According to HSE06, the (110) Hf₂TaIr surface (P4/mmm) (9.2-Å-thick slab) has an E_vac − EF of 4.33 eV. According to r2SCAN+rVV10, Os2OBr8 (C2/m) has an energy above the hull (EAH) of 42 meV/atom, a cohesive energy of the solid of 3.20 eV per atom, a density ρ of 5.50 g cm⁻³ and a spin-orbit-corrected formation energy per atom of -0.302 eV per atom. According to r²SCAN, LaRu₂Al₂B (P4/mmm) has a shear modulus G of 98.9 GPa, a Young's modulus of elasticity of 240 GPa, a transverse contraction ratio of 0.21, a density ρ of 6.68 g cm⁻³, a hydrostatic bulk modulus of 135 GPa and a universal anisotropy factor AU of 0.29. According to r²SCAN, MgAu₂In (Pm) has a formation enthalpy of -0.41 eV per atom. According to r2SCAN + SOC, LaYMg2Ni8 (R3m) has a net spin magnetization of 0.09 T. According to HSE06, Ca₂ThHf₆O₁₆ (R3̄) has a computed band gap of 5.96 eV. According to r²SCAN, Ge₃Si (P4̄m2) has an αV/3 at 100 K of 1.8 ×10⁻⁶ K⁻¹, an αV/3 at 200 K of 4.4 ×10⁻⁶ K⁻¹, an αV/3 at 300 K of 5.4 ×10⁻⁶ K⁻¹, an αV/3 at 400 K of 5.8 ×10⁻⁶ K⁻¹, an αV/3 at 500 K of 6.0 ×10⁻⁶ K⁻¹ and an αV/3 at 700 K of 6.2 ×10⁻⁶ K⁻¹. According to r²SCAN, Pt₂AuIn (Pmmm) has a DOS(EF) (with SOC) of 0.25 per eV per atom. At the rev-vdW-DF2 level, Cu₂ZnSnS₂Se₂ (Fmm2) (remark: doubtful: it includes the strain energy of another functional's geometry) shows a formation enthalpy of -0.46 eV per atom. At the r2SCAN+rVV10 level, Ca₄SnBiH (Cmcm) shows an average QTAIM charge of Ca of 1.35 e, an average QTAIM charge of Sn of -2.49 e, an average QTAIM charge of Bi of -2.09 e and an average QTAIM charge of H of -0.84 e. At the r2SCAN+U level, MgMnWO₆ (P4₂nm) shows an energy above the hull (EAH) of 61 meV/atom and a density ρ of 6.42 g cm⁻³. According to r²SCAN, Nb₂BeB (Amm2) has an imaginary dielectric function ε2 (interband only) at 3 eV of 15 and an imaginary dielectric function ε2 (interband only) at 5 eV of 17.